- Cu₂NiO₃ [Pmmn, orthorhombic]: r²SCAN+U rms vibrational amplitude of copper along a single axis at T = 298 K 0.077 Å, rms vibrational amplitude of nickel along a single axis at T = 298 K 0.070 Å, rms vibrational amplitude of oxygen along a single axis at T = 298 K 0.079 Å